formula	symmetry	theory	AFQMC atomization energy per atom [eV per atom]	ratio of the correlation contribution to the total cohesive energy [%]
Li3As	P63/mmc	AFQMC on cohesion (with the RPA's size correction)	2.80	40